First-principles data

Within HSE, monoclinic Tl3Mn2SbSe6 (C2/m) is found to have a theoretical band gap of 0.00 eV.
Within an optimally tuned hybrid, monoclinic CaAl2O4 (P21/m) is found to have a theoretical band gap of 8.42 eV.
Within HSE, triclinic Dy15Mg2I16Cl31 (P1) (remark: 4f levels left out) is found to have a theoretical band gap of 2.60 eV.
Within HSE, InAl3As4 (P-43m) (+0.8% uniaxial strain along [001]) is found to have a theoretical band gap of 2.16 eV.
Within N12-SX, trigonal In3Ga3P2As4 (P3m1) ((11-20) biaxial strain, ε = +2.4%) is found to have a theoretical band gap of 0.52 eV.
Within HSE, Y2NiCoO6 (R-3) is found to have a theoretical band gap of 1.75 eV.
Within HSE, rhombohedral AuIn2S3Cl (R-3m) is found to have a theoretical band gap of 1.04 eV.
monoclinic MnNiAs6 (C2/m) was studied in HSE, where its theoretical band gap equals 0.00 eV.
Within HSE, Na3Ce2PrS6 (C2/m) (remark: 4f levels left out) is found to have a theoretical band gap of 2.84 eV.
Within HSE, hexagonal V2GaC (P63/mmc) (uniaxial strain ∥ [1-100]: -0.5%) is found to have a theoretical band gap of 0.00 eV.
tetragonal Lu5Y5Ni4Pt4Au2Sn2Bi4Sb4 (I-4) was studied in HSE, where its theoretical band gap equals 0.37 eV.
cubic Pt3Au (Pm-3m) was studied in WC, where its theoretical band gap equals 0.00 eV.